When orthorhombic Ta3Nb4Au [Pmmm] is calculated with r2SCAN, the DOS at EF with SOC is 0.91 per eV per atom.
When the (11-20) facet of hexagonal RbMg(CO3)F [P-62m] (terminated by 2 Rb, with 2 O beneath, from the bulk band edges) is calculated with r2SCAN, the surface IP is 4.5 eV.